DFT results

Ti3Cu2Pb3 [P-62m] by hybrid DFT (HSE06) => unit cell volume (8 atoms) 150.4 Å³, volume per atom 18.80 Å³
CuPS [Pnma] by DFT (r2SCAN) => unit cell volume (12 atoms) 207.6 Å³
YNi3Tl2 [Cmmm] by DFT (PBEsol) => unit cell volume (12 atoms) 209.8 Å³
HfZrCo2Zn [Imm2] by DFT (r2SCAN) => unit cell volume 154.1 Å³, number of formula units Z 2, volume per atom 15.41 Å³
Hg5S3SeTe [R3m] by DFT (r2SCAN) => unit cell volume (hexagonal axes) 855.4 Å³, number of formula units Z 3
Y6Fe16Al7 [Fm-3m] by DFT (PBE) => unit cell volume 1834 Å³, number of formula units Z 4, volume per atom 15.81 Å³
NICl [P-1] by HSE06+D3(BJ) => unit cell volume 185.9 Å³, number of atoms in the cell 6, volume per atom 30.99 Å³
BaFeBO4 [P63] by r²SCAN+U => unit cell volume 187.7 Å³, number of atoms in the cell 14
LaCuS2 [P3m1] by r²SCAN+rVV10 => unit cell volume 89.68 Å³, number of atoms in the cell 4
Ti7N8 [Cmmm] by DFT (r2SCAN) => unit cell volume 595.8 Å³, number of atoms in the cell 60
Ga3Al2InN3P3 [P31m] by DFT (PBE) => unit cell volume 195.5 Å³, number of atoms in the cell 12
ScCo3Ga2 [P6/mmm] by DFT (r2SCAN) => unit cell volume 252.4 Å³, number of formula units Z 3
SrMg2P2O8 [P-3] by WC => unit cell volume 186.2 Å³, number of atoms in the cell 13, volume per atom 14.32 Å³
Li2InAlSe4 [I-4] by DFT-LDA => unit cell volume (16 atoms) 376.0 Å³
lead molybdenum sulfide Chevrel phase by DFT (r2SCAN) => unit cell volume (hexagonal axes, 45 atoms) 864.0 Å³, volume per atom 19.20 Å³
TiSi3O8 [Cmmm] by PET-OMAD-S (machine-learned potential) => unit cell volume 203.2 Å³, number of formula units Z 2, volume per atom 8.468 Å³